the RuAl/AlGaN2(000-1) metal-semiconductor junction was studied in r2SCAN, where its interface energy equals 2.82 J/m².
Hf2Co2Pt (P4/mbm, #127) was studied in r2SCAN, where its nearest neighbours (Co–Co) equals 2.31 Å, its nearest neighbours (Hf–Co) equals 2.54 Å and its nearest neighbours (Co–Pt) equals 2.73 Å.
Within r2SCAN+rVV10, antifluorite (NH4)2ReBr6 is found to have an electrons per atom (filled shells, Br 4p) of 5.4 and a band centre from the valence band top (filled shells, Br 4p) of -2.33 eV.
Within r2SCAN, Y3IrO7 (Cmcm, #63) is found to have a bulk modulus of 177 GPa.
FeCo2Mg4 (I4/mmm) was studied in BEEF-vdW, where its formation energy equals 0.29 eV/atom.
Sm2NiSnO6 (P2_1/c, #14) was studied in r2SCAN+U, where its net moment without 4f moments equals 0.00 μB per formula unit.
A (001)-oriented surface of Rb2CuBr3 (Pnma, #62) (Rb termination above Br, from the bulk band edges) was studied in r2SCAN+rVV10, where its surface electron affinity equals 0.77 eV.
Holes in LuWO4Cl (P-1) was studied in HSE06 + SOC, where its Seebeck coefficient at 600 K (doping 1e+18 per cm³) equals 748 μV/K, its Seebeck coefficient at 600 K (doping 1e+19 per cm³) equals 549 μV/K, its Seebeck coefficient at 600 K (doping 1e+20 per cm³) equals 350 μV/K and its Seebeck coefficient at 600 K (doping 1e+21 per cm³) equals 144 μV/K.
NiRh2F12 (P-1, #2) was studied in r2SCAN+U+rVV10, where its vibrational free energy (50 K) equals 58 meV/atom, its vibrational free energy (100 K) equals 56 meV/atom, its vibrational free energy (200 K) equals 45 meV/atom, its vibrational free energy (298 K) equals 25 meV/atom, its vibrational free energy (600 K) equals -73 meV/atom and its vibrational free energy (1000 K) equals -259 meV/atom.
Within r2SCAN, tetragonal copper manganese arsenide is found to have a volume of 15.1 Å³/atom.
C19H20INO3 (P1, #1) was studied in r2SCAN+rVV10, where its elastic constant (C44) equals 3.3 GPa, its elastic constant (C55) equals 6.3 GPa, its elastic constant (C66) equals 15.5 GPa, its elastic constant (C14) equals -0.6 GPa, its elastic constant (C15) equals -1.5 GPa and its elastic constant (C16) equals 18.4 GPa.
La2(CN2)NCl (Cmmm, #65) (for T = 300 K) was studied in r2SCAN, where its median speed (heat carriers along the best direction) equals 1.8 km/s and its median lifetime (heat carriers along the best direction) equals 5.6 ps.
Sr3InRhO6 (R-3c, #167) (for T = 600 K) was studied in r2SCAN, where its lattice thermal conductivity within one 100 nm grain (a) equals 1.9 W/(m K), its lattice thermal conductivity within one 100 nm grain (b) equals 1.9 W/(m K) and its lattice thermal conductivity within one 100 nm grain (c) equals 3.4 W/(m K).
Within r2SCAN, Zr2PN (P6_3/mmc, #194) is found to have a volume of 15.2 Å³/atom.
Within r2SCAN, La2Pd2GeAs (P-6m2, #187) (P = 1 GPa) is found to have a lattice constant a of 4.359 Å, a lattice constant c of 8.240 Å, a density of 7.817 g/cm³, a mean distance to the nearest neighbour of 2.758 Å, a shortest distance from La to its first shell of neighbours of 3.241 Å and a longest distance from La to its first shell of neighbours of 3.263 Å.
Electrons in Rb2Pt3S4 (Fmmm) was studied in HSE06 + SOC, where its Seebeck coefficient at 300 K (doping 1e+18 per cm³) equals -588 μV/K, its Seebeck coefficient at 300 K (doping 1e+19 per cm³) equals -392 μV/K, its Seebeck coefficient at 300 K (doping 1e+20 per cm³) equals -210 μV/K and its Seebeck coefficient at 300 K (doping 1e+21 per cm³) equals -79 μV/K.